[r²SCAN+rVV10 with HSE06 band edges] K2ThSeS2 (C2/m), N on Se's site, in the growth that favours it most (remark: further charges may be stable): formation energy with Fermi level in mid gap = 1.62 eV
[r²SCAN+U+rVV10 shifted to the HSE06 gap] AgFe2Br6Cl2 (No. 2): calculated onset above band gap = 0.05 eV, onset of direct absorption at 10 per μm = 1.36 eV, direct absorption at 589 nm = 7.3 per μm, efficiency of an ideal solar cell 0.5 μm thick by direct absorption = 31.2 %
[r²SCAN + SOC] ordered Ba0.5Sr1.5Ge (No. 26), hole transport (remark: The undoped crystal's own electrons and holes change the coefficient by 10 μV/K or more up to 10¹⁸ per cm³ at 600 K and up to 10¹⁹ at 900 K, and the second set's often at heavier doping and lower temperature too. Those values, of which some even have their sign reversed, hang on the gap, and on giving electrons and holes the same relaxation time. r2SCAN usually makes a gap too narrow. HSE06 gives these bands a gap of 0.54 eV): highest power factor over relaxation time (300 K) = 4.6 ×10¹⁰ W/(m K² s), highest power factor over relaxation time (600 K) = 9.9 ×10¹⁰ W/(m K² s)
[r2SCAN meta-GGA] Ba2In3Ge (No. 8): mean Bader basin volume (Ba) = 30.0 Å³, mean Bader basin volume (In) = 32.2 Å³, mean Bader basin volume (Ge) = 33.7 Å³
[r²SCAN+U] KNpSnCl6 (P-31c): energy above hull = 61 meV/atom, density = 3.31 g/cm³
[r²SCAN+rVV10] LaPd3(110)/Cr3C2(001) interface: work of separation = 3.46 J/m², shortest distance across = 2.24 Å, contact potential = -0.63 eV
[r2SCAN meta-GGA] Ni3Zn2Si (No. 65): elastic constant (C44) = 111 GPa, elastic constant (C55) = 116 GPa, elastic constant (C66) = 22.0 GPa
[r2SCAN meta-GGA] Nb3V4W2 (No. 164): states at the Fermi level per eV per atom of its element (Nb 4d) = 0.87, states at the Fermi level per eV per atom of its element (V 3d) = 1.32, states at the Fermi level per eV per atom of its element (W 5d) = 0.67
[r2SCAN meta-GGA] CdTcO4Cl (C2/m) (remark: has imaginary modes; without LO-TO splitting): highest zone-center phonon frequency = 972 cm-1
[r2SCAN meta-GGA] V2CoPt (No. 123): net magnetic moment = 0.00 μB/atom
[r2SCAN meta-GGA] ordered MgGeAs1.5P0.5 (No. 5): mean electron effective mass = 0.22 m_e
[r2SCAN meta-GGA] MgGa6Al3 (No. 11): mean Bader charge (Mg) = 1.54 e, mean Bader charge (Ga) = -0.55 e, mean Bader charge (Al) = 0.58 e
[r2SCAN meta-GGA] Zr4CNS2 (No. 164): absorption of a small sphere in water (400 to 700 nm) = 23 μm²/μm³, absorption of a small sphere in water (700 to 1350 nm) = 5.5 μm²/μm³
[DFT (PBEsol)] PtPdNi3 (No. 44): lattice constant a = 2.636 Å, lattice constant b = 3.556 Å, lattice constant c = 13.17 Å, density = 12.85 g/cm³, mean distance to the nearest neighbour = 2.464 Å
[r2SCAN meta-GGA] Sc2Mg2Ni (No. 139): reflectance (450 nm) = 52 %, reflectance (550 nm) = 58 %, reflectance (633 nm) = 60 %, reflectance (650 nm) = 60 %
[r2SCAN meta-GGA] orthorhombic perovskite neodymium scandate: rms displacement along one axis at 298 K (Nd) = 0.069 Å, rms displacement along one axis at 298 K (Sc) = 0.061 Å, rms displacement along one axis at 298 K (O) = 0.080 Å